Calculated properties

Gd<sub>2</sub>SnO<sub>5</sub> (gadolinium tin oxide) [Cm] by r²SCAN+rVV10 => unit cell volume (Z = 16) 1713 Å³